DFT results

According to r2SCAN, GaIr5V4 (#123) has an average QTAIM atomic volume of V of 9.1 Å³, an average QTAIM atomic volume of Ir of 18.2 Å³ and an average QTAIM atomic volume of Ga of 10.2 Å³.
According to HSE06, Cu2AgPSe4 (#121) has a theoretical lowest direct bandgap of 1.25 eV and a bandgap calculated with spin–orbit coupling (SOC) of 1.22 eV.
According to r2SCAN, PdRhF6 (P21/c) has a bulk modulus B_0 of 51 GPa.
At the r2SCAN level, CoTi3Cu4 (P4mm) (+1.8% shear strain between [110] and [001]) shows a R(589 nm) of 61.21 %, an index of refraction at 589 nm of 2.671, an imaginary part of the refractive index at 589 nm of 3.750, an index of refraction at 193 nm of 1.027 and an imaginary part of the refractive index at 193 nm of 1.930.
According to r²SCAN+rVV10, Tl4Te2Se5 (#8) has an atomic volume of 31 A^3/atom.
At the r²SCAN with independent particles and HSEsol's gap, at 1064 nm level, ZnHgSi2As4 (#82) (gap: own, wavelength: 1064, thickness: 500) shows a refractive index n at 1064 nm (below the direct band gap) of 3.61 and a birefringence Δn at 1064 nm for a photon energy below the direct gap of 0.012.
At the r²SCAN+rVV10 level, rhombohedral graphite (C) (R-3m) shows a frequency of the lowest Γ-point optical mode (negative values denote imaginary frequencies) of 876.9 cm-1.
According to r2SCAN, In3Zn8Ca3 (#71) has a stiffness coefficient c44 of 33.2 GPa, a stiffness coefficient c55 of 28.5 GPa and a stiffness coefficient c66 of 39.9 GPa.
At the r²SCAN+U level, Np3ScRb2O12 (#12) shows a largest spin magnetic moment in an atom-centered sphere of 0.96 μ_B, an avg. spin splitting (VBM − 1 eV to VBM) of 0.020 eV, an average spin splitting in the lowest 1 eV of unoccupied states of 0.021 eV and an energy of the lowest competing magnetic order relative to the lowest altermagnetic order of -0.1 meV per magnetic atom.
At the phonons alone in r²SCAN, at 300 K level, Be2Ti2C3 (#166) shows an electron mean free path λ at 300 K (r2SCAN) of 22.7 nm.
According to r2SCAN, TiAgTeO6 (#15) has a stiffness coefficient c44 of 27.9 GPa, a stiffness coefficient c55 of 30.4 GPa, a stiffness coefficient c66 of 57.5 GPa, a stiffness coefficient c15 of 9.6 GPa, a stiffness coefficient c25 of 3.1 GPa and a stiffness coefficient c35 of 14.5 GPa.
At the r²SCAN+rVV10 level, MgGeF4 (#5) shows an E_above_hull of 92 meV/atom, a cohesive energy of 4.57 eV per atom and a crystallographic density D_x of 3.50 g cm⁻³.